Simulation summary

At the GGA-PBEsol level, the (221) Heusler ScCu2Al surface shows a work function of 3.57 eV.
According to r²SCAN, the (100) MoCo3Al2 surface (P4/mmm) (outermost layer a half layer of Co, subsurface MoAl2) has a work function of 4.15 eV.